| Crystal | Space group | Method | Remark | Average Fermi velocity [10⁵ m/s] |
|---|---|---|---|---|
| VAgGa2 | P4/mmm, No. 123 | r2SCAN | doubtful | 4.139 |